AMSET (on r2SCAN's bands) run on Ba3OTe2 (Pnma) finished: electron mobility (μe) in the PD = 16.1 cm² V⁻¹ s⁻¹, μh (photodiode) = 8.3 cm² V⁻¹ s⁻¹
AMSET (on r2SCAN's bands) run on BaGa2O4 (P63) finished: electron mobility (μe) in the PD = 29.3 cm² V⁻¹ s⁻¹, μh (photodiode) = 1.0 cm² V⁻¹ s⁻¹